Calculations on K2V3O8 (P4bm) with r²SCAN+U yield a compression modulus of 42 GPa.

Calculations on Sr2Au4Ge3As (P-4m2) with DFT (r2SCAN) yield a Sr 4d projected DOS at the Fermi level (states/eV per Sr atom) of 0.32, an Au 5d projected DOS at the Fermi level (states/eV per Au atom) of 0.13, a Ge 4s projected DOS at the Fermi level (states/eV per Ge atom) of 0.057, a Ge 4p projected DOS at the Fermi level (states/eV per Ge atom) of 0.54, an As 4s projected DOS at the Fermi level (states/eV per As atom) of 0.065 and an As 4p projected DOS at the Fermi level (states/eV per As atom) of 0.42.

With DFT (r2SCAN), we obtain for Sr2Cu4Al5 (Fmmm) an abs(C_Q) for Cu of 10.2 MHz and a highest nuclear quadrupole resonance frequency of copper of 5.44 MHz.

Calculations on Ba3AgAu (Pnma) with DFT (r2SCAN) yield a theoretical band-gap energy (incl. SOC) of 0.00 eV.